With DFT-r2SCAN, we obtain for schafarzikite-type ZnSb₂O₄ an energy offset between the first and second valence bands of 0.00 eV.
With r2SCAN+rVV10, we obtain for YInS₂ (space group R3m) an energy offset between the first and second valence bands of 1.33 eV.
With r2SCAN+rVV10, we obtain for Cs₃NaMo₂S₈ (space group P3̄m1) an energy offset between the first and second valence bands of 0.02 eV.
With DFT-r2SCAN, we obtain for CdO (space group I4/m) an energy offset between the first and second valence bands of 0.11 eV.
With r2SCAN+rVV10, we obtain for Hg₃Se₂Cl₂ (space group I2₁3) an energy offset between the first and second valence bands of 0.00 eV.
Calculations on RbLaTiSe₄ (space group P2₁/m) with r2SCAN+rVV10 yield an energy offset between the first and second valence bands of 0.01 eV.
Calculations on Cs₃Cd₂SnCl₉ (space group P3̄m1) with r2SCAN+rVV10 yield an energy offset between the first and second valence bands of 1.92 eV.
Calculations on Na₃Li₅Br₈ (space group R3̄m) with DFT-r2SCAN yield an energy offset between the first and second valence bands of 0.00 eV.
With DFT-r2SCAN, we obtain for Ca₃Sn₂O₇ (space group Cmc2₁) an energy offset between the first and second valence bands of 0.00 eV.
Calculations on NaMg₄Bi₃ (space group R3̄m) with r2SCAN+rVV10 yield an energy offset between the first and second valence bands of 0.00 eV.
Calculations on RbLiCl2 (space group Cmcm) with r2SCAN+rVV10 yield an energy offset between the first and second valence bands of 0.09 eV.
With r2SCAN+rVV10, we obtain for Mg₃ZnTe₄ (space group P4̄3m) an energy offset between the first and second valence bands of 0.00 eV.